Computed values

Y-Co-Ga compound Y12Co6Ga (No. 204) | r2SCAN | E_hull 29 meV per atom | atomization energy per atom 4.38 eV atom⁻¹ | total DOS at the Fermi energy 0.71 per eV per atom | bare linear specific-heat coefficient γ_b 31.5 mJ/(mol K²) | density ρ 5.45 g/cc
Ni-Cu-Ga compound Ni2Cu2Ga (No. 12) | r2SCAN | E_hull 75 meV per atom | atomization energy per atom 4.12 eV atom⁻¹ | total DOS at the Fermi energy 0.53 per eV per atom | bare linear specific-heat coefficient γ_b 6.20 mJ/(mol K²) | density ρ 9.15 g/cc
ordered Nb2Ga0.5Al0.5 (No. 124) | r2SCAN | E_hull 85 meV per atom | atomization energy per atom 5.64 eV atom⁻¹ | total DOS at the Fermi energy 0.59 per eV per atom | bare linear specific-heat coefficient γ_b 4.14 mJ/(mol K²) | density ρ 7.53 g/cc
titanium manganese phosphide (TiMnP) (No. 62) | r2SCAN | E_hull 0.0 meV per atom | atomization energy per atom 4.83 eV atom⁻¹ | total DOS at the Fermi energy 0.21 per eV per atom | bare linear specific-heat coefficient γ_b 1.50 mJ/(mol K²) | density ρ 5.73 g/cc